Calculated properties

* ordered Sr<sub>2.5</sub>Ca<sub>0.5</sub>Ag<sub>2</sub>Zn (#12): PET-OMat-S (machine-learned potential) lowest optical phonon at the zone centre (negative if imaginary) 32.14 cm⁻¹